r2SCAN meta-GGA predicts that Ag2 Al1 Ca1 F8 (P2/m) has an elastic constant (C44) of 5.0 GPa, an elastic constant (C55) of 32.0 GPa, an elastic constant (C66) of 12.4 GPa, an elastic constant (C15) of -13.5 GPa, an elastic constant (C25) of 1.6 GPa and an elastic constant (C35) of -0.1 GPa.
r2SCAN meta-GGA predicts that CaMgSi (Pnma) has a hole mass (along a) of 0.17 m_e, a hole mass (along c) of 0.51 m_e and a hole mass (along b) of 0.96 m_e.
r²SCAN+rVV10 predicts that Cs2 Mn1 Sn1 Te4 (Fddd) has a bulk modulus of 14 GPa.
r²SCAN+U predicts that Cd1 Cl8 Na2 U1 (P2/m) has a band centre from the valence band top (filled shells, Cl 3p) of -2.18 eV.
r2SCAN meta-GGA predicts that Cu2 F9 Pb1 Tl3 (C2/m) has a nearest neighbours (Cu–F) of 1.85 Å, a nearest neighbours (Pb–F) of 2.25 Å and a nearest neighbours (Tl–F) of 2.53 Å.
r²SCAN+rVV10 predicts that S2 Sb1 Te3 Y6 (C2/m) has an elastic constant (C11) of 124 GPa, an elastic constant (C12) of 40.7 GPa, an elastic constant (C13) of 54.5 GPa, an elastic constant (C22) of 126 GPa, an elastic constant (C23) of 55.4 GPa and an elastic constant (C33) of 115 GPa.
HSE06 hybrid DFT predicts that NaAcOSe (P4/nmm) has a calculated band gap of 3.5 eV.
r²SCAN+rVV10 predicts that Ge2 S3 Sb1 (P2₁/m) has a width of hyperbolic range of 0.31 eV and a mean interband ε2 from 800 to 2500 nm of 7.6.